Calculated properties

With HSE06+D3, we obtain for LiGe₃SbTe₅ (R3m) a heat of formation of -0.25 eV atom⁻¹.